DFT results

| Formula | Space group | Method | Result |
|---|---|---|---|
| hexagonal Sc-Mg-Au compound ScMgAu | P-62m | r²SCAN | volume of the unit cell 180.6 Å³; number of formula units Z 3 |
| Ge3Se4 | P212121 | r²SCAN+rVV10 | volume of the unit cell 724.4 Å³; number of atoms in the cell 28 |
| hexagonal CMo2Si | P63/mmc | r²SCAN | volume of the unit cell 102.5 Å³; number of atoms in the cell 8 |
| SiGe | Fmmm | GFN1-xTB (tight binding) | volume of the unit cell 386.9 Å³; number of formula units Z 8 |